crystal; space group; system; method; result
InGa3As4; P-43m; (110) surface, ending in Ga2As2 over InGaAs2, from the bulk band edges; r2SCAN+rVV10; surface electron affinity 4.56 eV
ZrTi₅Ru₆; Immm; -; DFT (r2SCAN); "450 nm reflectance 62 %; 550 nm reflectance 58 %; 633 nm reflectance 58 %; 650 nm reflectance 58 %"